Computed values

With r2SCAN with HSE06 band edges, we obtain for Vac_O in MgBi2O5 (Pbca) (site 8c at 0.03 0.68 0.69) (remark: further charges may be stable) a trap level Et − Ev (2+/+) of 0.93 eV, a trap depth Ec − Et (2+/+) of 0.73 eV, a trap level Et − Ev (+/0) of 1.01 eV and a trap depth Ec − Et (+/0) of 0.65 eV.